First-principles data

When Ge8S3Se4Te [R3m] is calculated with PET-MAD-S 1.6 (machine-learned potential) (remark: without LO-TO splitting), the highest phonon wavenumber at q = 0 (without LO–TO splitting) is 270 cm-1.
When Mg3ZnGe2O8 [R-3m] is calculated with DFT (PBEsol) (remark: without LO-TO splitting), the highest phonon wavenumber at q = 0 (without LO–TO splitting) is 742 cm-1.
We ran PET-OMat-S (machine-learned potential) on Y3Au2In [P4/mmm] (-1% biaxial strain in the (100) plane) (remark: without LO-TO splitting) and found that its highest phonon wavenumber at q = 0 (without LO–TO splitting) is 162 cm-1.
We ran r2SCAN+U on huntite-type lanthanum ferroborate (remark: without LO-TO splitting) and found that its highest phonon wavenumber at q = 0 (without LO–TO splitting) is 1307 cm-1.